DFT results

Q: What does DFT (r2SCAN) give for RuSbTe (Pmn2$_1$)?
A: The formation energy from the elements is -0.28 eV atom⁻¹.

Task: estimate the HSE06+D3(BJ) result for Te$_4$As$_3$PSe$_2$ (Cm) (remark: doubtful: it includes the strain energy of another functional's geometry).
Answer: formation energy from the elements 0.08 eV atom⁻¹

Q: What does DFT (r2SCAN) give for Hf$_4$SiC$_2$ (Cmcm)?
A: The formation energy from the elements is -0.90 eV atom⁻¹.

Q: What does r²SCAN+U give for Pu$_3$TlO$_9$ (P$\bar{1}$)?
A: The formation energy from the elements is -2.47 eV atom⁻¹.

Q: What does DFT-PBEsol give for Ti4S5O (C2)?
A: The formation energy from the elements is -1.65 eV atom⁻¹.

Q: What does DFT (r2SCAN) give for VCrMnIr (F-43m)?
A: The formation energy from the elements is -0.33 eV atom⁻¹.

Task: estimate the PET-OMat-S (machine-learned potential) result for LaCuAlSi2 (I4mm).
Answer: formation energy from the elements -0.44 eV atom⁻¹

Task: estimate the r²SCAN+D3(BJ) result for ZrSrP$_2$O$_8$ (C2/m).
Answer: formation energy from the elements -3.08 eV atom⁻¹

Task: estimate the DFT (r2SCAN) result for AlV$_{12}$Ge$_3$ (Pmmm).
Answer: formation energy from the elements -0.33 eV atom⁻¹

Q: What does DFT (r2SCAN) give for ZnZr$_6$S$_2$ (Pnnm)?
A: The formation energy from the elements is -0.92 eV atom⁻¹.

Q: What does HSEsol give for rock-salt praseodymium monoarsenide?
A: The formation energy from the elements is -1.75 eV atom⁻¹.
When it is measured, the formation enthalpy is -73.4 kcal/mol, or -1.59 eV/atom (NaCl structure).

Q: What does PET-MAD-S 1.6 (machine-learned potential) give for ordered LaP$_{0.2}$Sb$_{0.8}$ (I4/mmm)?
A: The formation energy from the elements is -1.54 eV atom⁻¹.

Task: estimate the r²SCAN+SOC result for Al$_3$LaMg$_4$ (P4/mmm).
Answer: formation energy from the elements -0.15 eV atom⁻¹

Task: estimate the r²SCAN+rVV10 result for SnTlCsS$_3$ (P$\bar{1}$).
Answer: formation energy from the elements -0.83 eV atom⁻¹

Q: What does r²SCAN+rVV10 give for AlCu$_3$As$_2$ (Pmm2)?
A: The formation energy from the elements is -0.16 eV atom⁻¹.

Q: What does DFT (r2SCAN) give for Hf3Tc4Zn (P4/mmm, no. 123)?
A: The formation energy from the elements is -0.32 eV atom⁻¹.

Task: estimate the DFT (r2SCAN) result for Os$_3$ScB$_4$ (Cmcm).
Answer: formation energy from the elements -0.50 eV atom⁻¹

Q: What does mBEEF give for TiMo$_2$Te$_6$ (R$\bar{3}$) (remark: doubtful: it includes the strain energy of another functional's geometry)?
A: The formation energy from the elements is -0.31 eV atom⁻¹.

Task: estimate the DFT (r2SCAN) result for Zn$_5$PdSr$_6$ (Cmmm).
Answer: formation energy from the elements -0.21 eV atom⁻¹

Q: What does DFT (r2SCAN) give for Zr$_3$O$_2$ (P3$_1$21)?
A: The formation energy from the elements is -2.33 eV atom⁻¹.

Task: estimate the GAM result for NaMnO2 (P2/c) (remark: doubtful: it includes the strain energy of another functional's geometry).
Answer: formation energy from the elements -1.50 eV atom⁻¹

Task: estimate the DFT (r2SCAN) result for RbHgGaF6 (P312).
Answer: formation energy from the elements -2.52 eV atom⁻¹

Q: What does DFT (r2SCAN) give for Ga$_5$Mn$_2$Nb (I4/mmm)?
A: The formation energy from the elements is -0.23 eV atom⁻¹.

Task: estimate the DFT (r2SCAN) result for NdCuO2 (R-3m).
Answer: formation energy from the elements -2.45 eV atom⁻¹